formula	symmetry	case	method	strain energy per atom [meV/atom]	shearing stress (τ) [GPa]
hexagonal AlTi4N3	P63/mmc, no. 194	+1.8% shear strain between [1-100] and [11-20]	GFN1-xTB (tight binding)	0.978	1.741